Simulation summary

iron titanium oxide (Fe17Ti7O32) (space group P1) by r2SCAN+U → unit cell volume 620.5 Å³, number of formula units Z 1
calcium magnesium sulfide (CaMgS2) (space group Cmcm) by HSE → unit cell volume (16 atoms) 356.7 Å³
β-tin Si (space group I41/amd) by GFN1-xTB (tight binding) → unit cell volume (4 atoms) 67.29 Å³, volume per atom 16.82 Å³
Co-W compound CoW (space group Pm-3m) by r²SCAN (remark: not the ground state; doubtful) → unit cell volume (Z = 1) 26.95 Å³
galena (PbS) (space group Fm-3m) by GGA-PBEsol → unit cell volume (8 atoms) 205.1 Å³
Ni-Ag compound NiAg (space group P-6m2) by LDA → unit cell volume 26.21 Å³, number of atoms in the cell 2
A15 Zr3Hg by r²SCAN → unit cell volume (8 atoms) 174.2 Å³, volume per atom 21.77 Å³
cesium rubidium calcium fluoride (Cs2RbCaF5) (space group Immm) by r²SCAN → unit cell volume (18 atoms) 402.3 Å³